{"compound": "Na2CdBr4", "space_group": "Cmmm", "method": "TASK", "me* [m_e]": 0.60}
{"compound": "Ru2ScTa", "space_group": "P4/mmm", "method": "r²SCAN", "enthalpy of formation [eV/atom]": -0.7}
{"compound": "BiO8PRb2W", "space_group": "Ibca", "method": "r²SCAN", "energy above the convex hull [meV atom⁻¹]": 0.0, "E_coh [eV/atom]": 5.17, "ρ [g/cc]": 5.26, "formation enthalpy with spin-orbit coupling [eV/atom]": -2.212}
{"compound": "Ba3C5Ce2F2O15", "space_group": "C2/m", "method": "r²SCAN+U", "electron DOS effective mass [m_e]": 19, "300 K effective density of conduction-band states NC [cm^-3]": 2.2e+21, "separation between the lowest conduction band and the next one of the same spin [eV]": 0.00, "energy distance to the bottom of the conduction band of opposite spin [eV]": 0.87, "DOS effective mass m*_DOS (holes) [m_e]": 27, "Nv at 300 K [cm^-3]": 3.4e+21}
{"compound": "CaY2ZrO6", "space_group": "R3", "system": "Y on Ca's site", "method": "r²SCAN with HSE06 band edges", "no-phonon line energy for hole trapping by the defect in charge state 0 [eV]": 5.34, "reorganization energy for hole capture by the q = 0 defect [eV]": 1.00, "avg. phonon energy (h⁺ capture at q = 0) [meV]": 66, "lower limit on the Huang–Rhys factor for hole capture by a center of charge 0": 15.2, "crossing-point barrier for nonradiative multiphonon hole capture by the center in charge state 0 [eV]": 4.72, "PL band maximum ħω_max for radiative capture of a VBM hole in charge state 0 [eV]": 4.34}
{"compound": "K2PaNpO6", "space_group": "Fm-3m", "system": "237Np Mössbauer spectrum", "method": "r²SCAN", "Np Mössbauer isomer shift with respect to NpAl2 [mm/s]": -38}
{"compound": "Ga2InNi5", "space_group": "I4/mmm", "method": "r²SCAN", "Fermi-level DOS projected onto Ni 3d orbitals (per eV per Ni atom)": 0.64, "Fermi-level DOS projected onto In 5s orbitals (per eV per In atom)": 0.098, "Fermi-level DOS projected onto In 5p orbitals (per eV per In atom)": 0.21, "Fermi-level DOS projected onto Ga 4s orbitals (per eV per Ga atom)": 0.023, "Fermi-level DOS projected onto Ga 4p orbitals (per eV per Ga atom)": 0.29}
{"compound": "CdAlGeAs3", "space_group": "P2221", "method": "r²SCAN+rVV10", "ρ [g/cc]": 5.00, "energy above the lowest-energy combination of other phases [meV atom⁻¹]": 12, "E_coh [eV/atom]": 3.33}
{"compound": "AcKO6Se2", "space_group": "R-3", "method": "r²SCAN", "principal component of the electric field gradient at the selenium site [×10²¹ V/m²]": -34.9, "EFG asymmetry parameter η at the Se site": 0.00, "principal component of the electric field gradient at the oxygen site [×10²¹ V/m²]": 13.4, "EFG asymmetry parameter η at the O site": 0.10, "O quadrupolar coupling magnitude [MHz]": 8.29, "highest O NQR frequency [MHz]": 2.48}
{"compound": "BaSnO3/SrZr0.5Ge0.5O3 on Ca0.5Pb0.5Hf0.25Sn0.75O3(001)", "method": "a dielectric-dependent hybrid+SOC", "VBO (BaSnO3 relative to SrZr0.5Ge0.5O3) [eV]": -0.379, "theoretical bandgap of BaSnO3 [eV]": 3.614, "theoretical bandgap of SrZr0.5Ge0.5O3 [eV]": 6.478}
{"compound": "C5H9CuNO5", "space_group": "P-1", "method": "r²SCAN+rVV10", "energy above the convex hull [meV atom⁻¹]": 197, "E_coh [eV/atom]": 4.51, "ρ [g/cc]": 1.97}
{"compound": "AgAl2O(BO3)2", "space_group": "C2", "method": "HSE", "largest absolute integrated magnetization in any Ag atomic sphere [Bohr magnetons]": 0.55, "largest absolute integrated magnetization in any O atomic sphere [Bohr magnetons]": 0.10}
{"compound": "Br3K2Na", "space_group": "I4/mmm", "method": "PET-MAD-S 1.6 (machine-learned potential)", "average volume per atom [A^3/atom]": 33}
{"compound": "PtSe4Y6", "space_group": "Cmcm", "method": "r²SCAN", "average volume per atom [A^3/atom]": 25}
{"compound": "Al2CTe", "space_group": "I-42d", "method": "r²SCAN+SOC", "remark": "The undoped crystal's own electrons and holes change the coefficient by 10 μV/K or more up to 10¹⁸ per cm³ at 900 K, and the second set's often at heavier doping and lower temperature too. Those values hang on the gap, and on giving electrons and holes the same relaxation time. r2SCAN usually makes a gap too narrow. HSE06 gives these bands a gap of 1.26 eV", "undoped electrical conductivity over relaxation time along the a axis at 600 K [×10¹⁸ per Ω m s]": 0.00047, "undoped electrical conductivity over relaxation time along the a axis at 900 K [×10¹⁸ per Ω m s]": 0.022, "intrinsic c-axis conductivity normalised by the relaxation time τ at 600 K [×10¹⁸ per Ω m s]": 0.00029, "intrinsic c-axis conductivity normalised by the relaxation time τ at 900 K [×10¹⁸ per Ω m s]": 0.014}
{"compound": "CrCu6O8", "space_group": "Pm-3", "method": "r²SCAN+U", "phonon contribution to the Helmholtz free energy (T = 50 K) [meV atom⁻¹]": 65, "phonon contribution to the Helmholtz free energy (T = 100 K) [meV atom⁻¹]": 63, "phonon contribution to the Helmholtz free energy (T = 200 K) [meV atom⁻¹]": 55, "phonon contribution to the Helmholtz free energy (T = 298 K) [meV atom⁻¹]": 39, "phonon contribution to the Helmholtz free energy (T = 600 K) [meV atom⁻¹]": -46, "phonon contribution to the Helmholtz free energy (T = 1000 K) [meV atom⁻¹]": -214}
{"compound": "BiO8P2Y", "space_group": "I-4m2", "system": "calculated at 600 K", "method": "r²SCAN", "3rd-order/2nd-order force ratio in percent for thermal displacements with classical statistics": 18, "percentage of the inverse lifetime of heat-carrying phonons due to four-phonon collisions": 13, "percentage contribution of tunneling to thermal conductivity": 12}
{"compound": "K2Cu2ThS4", "space_group": "C2/m", "method": "r²SCAN", "principal component of the electric field gradient at the potassium site [×10²¹ V/m²]": -0.78, "EFG asymmetry parameter η at the K site": 0.43, "K quadrupolar coupling magnitude [MHz]": 1.14, "highest K NQR frequency [MHz]": 0.587, "principal component of the electric field gradient at the copper site [×10²¹ V/m²]": 1.13, "EFG asymmetry parameter η at the Cu site": 0.77}
{"compound": "CuNiO2", "space_group": "P63/mmc", "method": "r²SCAN+U", "Ni quadrupolar coupling magnitude [MHz]": 1.29, "highest Ni NQR frequency [MHz]": 0.646, "principal component of the electric field gradient at the oxygen site [×10²¹ V/m²]": 0.81, "EFG asymmetry parameter η at the O site": 0.00, "O quadrupolar coupling magnitude [MHz]": 0.500, "highest O NQR frequency [MHz]": 0.150}
{"compound": "tungsten diphosphide", "space_group": "I4/mcm", "method": "rev-vdW-DF2", "mean density of states in a window of roughly ±0.2 eV centred on EF [states/eV per atom]": 0.567}
{"compound": "BaNi2P3", "space_group": "Cmcm", "method": "isotropic Eliashberg theory in r²SCAN", "isotropic Eliashberg Tc (r2SCAN, SOC-corrected where applicable) [K]": 0.0}
{"compound": "RbSc3Ru2Sn", "space_group": "I4/mmm", "method": "r²SCAN", "enthalpy of formation [eV/atom]": -0.5}
{"compound": "CrFe2", "space_group": "P-3m1", "method": "r²SCAN", "bare Drude plasma energy [eV]": 5.26, "smallest eigenvalue of the unscreened plasma frequency tensor [eV]": 4.77, "lowest plasmon excitation energy [eV]": 12.63, "total solar absorptance of an opaque surface [%]": 38, "light transmittance τv of a 10 nm layer [%]": 15, "width of the energy range where the principal components of Re ε differ in sign [eV]": 0.00}
{"compound": "F6MgMnTl2", "space_group": "Fm-3m", "method": "HSE", "theoretical minimum vertical gap between the valence and conduction bands [eV]": 4.89, "theoretical band gap with SOC [eV]": 4.61}
{"compound": "Co4PdPt4", "space_group": "I4/mmm", "method": "r²SCAN", "width of the energy range where the principal components of Re ε differ in sign [eV]": 0.00, "mean ε2 over 800–2500 nm (interband only, no Drude term)": 70}
{"compound": "(331) Co2GeSc surface", "space_group": "Fm-3m", "method": "r²SCAN", "surface energy σ [J m-2]": 1.9}
{"compound": "Bi2CuMnO6", "space_group": "C2", "method": "r²SCAN+U", "total magnetic moment per atom [μB/atom]": 0.4}
{"compound": "KCl(100)/SnTe(100) junction, lattice match 2", "method": "r²SCAN+rVV10 with HSE06 band edges", "VBO (KCl relative to SnTe) [eV]": -3.59, "CBO (KCl relative to SnTe) [eV]": 2.75}
{"compound": "Y5CoAg2", "space_group": "Pbam", "method": "r²SCAN", "imaginary dielectric function ε2 (interband only) at 0.5 eV": 75, "imaginary dielectric function ε2 (interband only) at 0.75 eV": 53, "imaginary dielectric function ε2 (interband only) at 1 eV": 35, "imaginary dielectric function ε2 (interband only) at 1.25 eV": 24, "imaginary dielectric function ε2 (interband only) at 1.5 eV": 24, "imaginary dielectric function ε2 (interband only) at 2 eV": 16}
{"compound": "Y6BiAs5", "space_group": "C2/m", "method": "HSE", "theoretical band gap with SOC [eV]": 0.00}
{"compound": "MgN2Ti", "space_group": "I41/amd", "method": "r²SCAN", "remark": "has imaginary modes", "most imaginary phonon frequency [1/cm]": -163}
{"compound": "Ca3GaN3", "space_group": "P63/m", "method": "HSE", "theoretical minimum vertical gap between the valence and conduction bands [eV]": 2.14, "theoretical band gap with SOC [eV]": 1.86}